Task: estimate the r2SCAN+rVV10 result for BiIn4SnSe8 (R3m).
Answer: reflection dip wavelength λ_dip 690 nm and R at the reflectance dip 24 %